| Formula | Space group | Method | Result | measured |
|---|---|---|---|---|
| K2CrOF5 | Cmcm | HSE06 | high-frequency dielectric constant 2.20; refractive index n 1.48; birefringence 0.054; below-gap reflectance 0.038; high-frequency polarizability α∞ 9.22 Å³ per formula unit | - |
| RbAg2ThCl8 | P-1 | r²SCAN+rVV10 shifted to the HSE06 gap | high-frequency dielectric constant 17.5; n(589 nm) 1.56; Δn(λ → ∞) 4.766; Δn at 589 nm 1.015; optical absorption edge at 1 μm⁻¹ (direct transitions only) 0.45 eV; calculated absorption onset energy minus bandgap 0.00 eV | - |
| beta-manganese sulfide | - | HSE06 | high-frequency dielectric constant 5.08; refractive index n 2.25; birefringence 0.000; below-gap reflectance 0.148; high-frequency polarizability α∞ 5.85 Å³ per formula unit | MnS (Fm-3m): refractive index 2.7 (at 589 nm, 6-coordinate polymorph); MnS (α): electronic permittivity 6.8 (polycrystal, polished pressed powder, infrared reflectivity dispersion analysis) |
| LiLa2FeO6 | R-3 | HSE06 | high-frequency dielectric constant 5.64; refractive index n 2.37; birefringence 0.014; below-gap reflectance 0.166; high-frequency polarizability α∞ 16.3 Å³ per formula unit | - |